V8Ga (R-3), (10-10) surface; DFT-r2SCAN; E_vac − EF 4.59 eV
hexagonal LaNiZn(0001) slab (P6̄2m, hexagonal), terminated by Ni₂Zn₃ over La₃Ni; DFT-r2SCAN; E_vac − EF 3.95 eV
Sn₃TeSe₈, point defect Bi_Se (next to 3 Sn) in a sheet, 1 in 24; DFT-HSE06 (remark: doubtful); E_vac − EF 5.93 eV
Hf₃RhCu₂, (110)-oriented film, about 9 Å thick ({110} on the underlying cubic axes), with Ni for the outermost Cu; HSE03; E_vac − EF 4.00 eV
orthorhombic Pt₂Ge₃(410) slab (Pnma, orthorhombic); DFT-r2SCAN; E_vac − EF 4.76 eV
VW2GeSi5 (I4mm), (110) surface, 6.8 Å film; rMS-RPBEl; E_vac − EF 4.14 eV
orthorhombic Hf₂Al₃(100) slab (Fdd2, orthorhombic); DFT-r2SCAN; E_vac − EF 3.95 eV
tetragonal Heusler Rh₂MnSb(112) slab, terminated by Rh₂MnSb over Rh₂MnSb; DFT-r2SCAN; E_vac − EF 4.44 eV